With r2SCAN+D3(BJ)-ATM, we obtain for rhombohedral Zr₂Cu₃Ga (R3̄m, No. 166) a volume of the unit cell (hexagonal axes, Z = 3) of 277.0 Å³ and a volume per atom of 15.39 Å³.
With r²SCAN, we obtain for tetragonal ZrAl₂Ge (I4/mmm, No. 139) a volume of the conventional unit cell (Z = 2) of 138.3 Å³.
With r2SCAN+rVV10, we obtain for monoclinic Zn₂SnO₃(CO₃) (C2/m, No. 12) a conventional cell volume of 442.0 Å³, a number of formula units Z of 4 and a volume per atom of 11.05 Å³.
Calculations on tetragonal ScRh₂PtB (P4/mmm, No. 123) with PBEsol yield a unit cell volume of 69.19 Å³ and a number of atoms in the cell of 5.
With r²SCAN, we obtain for cubic MgTiIrZn (F4̄3m, No. 216) a conventional cell volume (Z = 4) of 241.7 Å³ and a volume per atom of 15.11 Å³.
Calculations on YMnTeO6 (C2/c) with r2SCAN+U yield a unit cell volume of 448.2 Å³ and a number of atoms in the cell of 36.
With SevenNet-0+D3(BJ) (machine-learned potential), we obtain for glaserite-type Na₂BaMgP₂O₈ (P3̄m1, No. 164) a unit-cell volume of 172.5 Å³, a number of atoms in the cell of 14 and a volume per atom of 12.32 Å³.
Calculations on double perovskite Sr₂LuBiO₆ with r²SCAN yield a volume of the unit cell of 290.2 Å³, a number of atoms in the cell of 20 and a volume per atom of 14.51 Å³.
Calculations on GeSi2 (Cm) with PET-MAD-S 1.6 (machine-learned potential) yield a unit cell volume (24 atoms) of 503.4 Å³.
With PBEsol, we obtain for monoclinic RbC₂O₂ (C2/m, No. 12) a volume of the unit cell of 333.1 Å³ and a number of atoms in the cell of 20.
Calculations on orthorhombic Mn₃B₄ (Immm, No. 71) with AM05 yield a unit-cell volume of 107.4 Å³, a number of formula units Z of 2 and a volume per atom of 7.670 Å³.
Calculations on monoclinic LaSc₂Ge₃ (P2₁/c, No. 14) with r²SCAN yield a unit cell volume of 527.3 Å³ and a number of formula units Z of 4.
With r²SCAN, we obtain for triclinic Al₈OsW₁₁O₄₈ (P1, No. 1) a unit cell volume (Z = 1) of 1036 Å³ and a volume per atom of 15.24 Å³.
Calculations on tetragonal Li₂La₂Sb₃As (I4mm, No. 107) with PBE yield a unit cell volume (16 atoms) of 408.8 Å³ and a volume per atom of 25.55 Å³.
With PBEsol, we obtain for anti-Ruddlesden-Popper Sr₄P₂O a cell volume V of 360.6 Å³ and a number of atoms in the cell of 14.
With r²SCAN, we obtain for trigonal Ga₂AlSb₃ (P3m1, No. 156) a cell volume of 174.8 Å³ and a number of atoms in the cell of 6.
Calculations on alpha-plumbous oxide (P4/nmm, No. 129) with LDA yield a unit-cell volume (Z = 2) of 75.18 Å³ and a volume per atom of 18.80 Å³.
With r2SCAN+rVV10, we obtain for orthorhombic PdSnSe₂ (Pmn2₁, No. 31) a unit-cell volume (Z = 2) of 173.7 Å³.
Calculations on cubic cobalt ferrite (CoFe₂O₄) (Fd3̄m, No. 227) with PBEsol yield a cell volume V of 515.2 Å³ and a number of formula units Z of 8.
Calculations on hexagonal KNbO₂ (P6̄m2, No. 187) with r²SCAN yield a unit cell volume (4 atoms) of 50.44 Å³.
With r²SCAN, we obtain for LuCmN2 (R-3m) a unit cell volume (hexagonal axes) of 175.3 Å³ and a number of atoms in the cell of 12.
Calculations on rhombohedral BiSbTe₃ (R3m, No. 160) with PBE+D3(BJ) yield a cell volume V (hexagonal axes) of 487.9 Å³ and a number of atoms in the cell of 15.
With LDA, we obtain for monoclinic Y₂ZrZn₃ (C2/m, No. 12) a volume of the unit cell (12 atoms) of 232.3 Å³.
Calculations on cubic MnCo₇ (Fm3̄m, No. 225) with SevenNet-l3i5 (machine-learned potential) yield a volume of the unit cell (32 atoms) of 332.2 Å³.
With PBE+U, we obtain for FeNi2TeO6 (R3) a conventional cell volume (hexagonal axes, Z = 3) of 334.2 Å³.
Calculations on NbReOs2 (Cmcm) with r²SCAN yield a volume of the conventional unit cell (16 atoms) of 242.2 Å³.
Calculations on clausthalite (lead monoselenide) with LDA yield a unit cell volume (Z = 4) of 219.8 Å³.
Calculations on cubic CaScFeGa₆ (F4̄3m, No. 216) with r²SCAN yield a volume of the unit cell (36 atoms) of 635.4 Å³.
Calculations on orthorhombic Pb₃SO₄I₂ (Amm2, No. 38) with PBEsol yield a volume of the unit cell of 419.7 Å³ and a number of formula units Z of 2.
With GFN1-xTB (tight binding), we obtain for hexagonal SiSn (P6₃/mmc, No. 194) a unit-cell volume of 75.65 Å³, a number of formula units Z of 2 and a volume per atom of 18.91 Å³.
With r2SCAN+rVV10, we obtain for orthorhombic LiAl₂O₂N (Cmc2₁, No. 36) a unit cell volume of 724.3 Å³ and a number of formula units Z of 12.
With PBE, we obtain for YNiAl3 (Pnma) a unit cell volume of 351.0 Å³ and a number of formula units Z of 4.